In₂AsP (110) covered by LaSi₂ by r²SCAN -> specific interface energy γ_i -0.30 J m⁻²